Calculated properties

r2SCAN+rVV10 gives Cs2SbCl6 in I41/amd an electronic density of states at the Fermi level N(E_F) of 0.27 per eV per atom. DFT (r2SCAN) gives Sc5Ru in C2/m an electronic density of states at the Fermi level N(E_F) of 0.77 per eV per atom.